| Formula | Symmetry | Theory | Result |
|---|---|---|---|
| SrSnTe2 | Cm | DFT-LDA | unit cell volume 265.5 Å³; number of atoms in the cell 8; volume per atom 33.19 Å³ |
| AlB₃Sb₄ | P4̄3m | GGA-PBE | unit cell volume 169.6 Å³; number of formula units Z 1 |